| crystal | symmetry | functional | isochoric heat capacity (50 K) [J/(mol K)] | isochoric heat capacity (100 K) [J/(mol K)] | isochoric heat capacity (200 K) [J/(mol K)] | isochoric heat capacity (298 K) [J/(mol K)] | isochoric heat capacity (600 K) [J/(mol K)] | isochoric heat capacity (1000 K) [J/(mol K)] |
|---|---|---|---|---|---|---|---|---|
| Cs2HgPb | Cmcm | r²SCAN | 83.2 | 94.8 | 98.4 | 99.2 | 99.6 | 99.6 |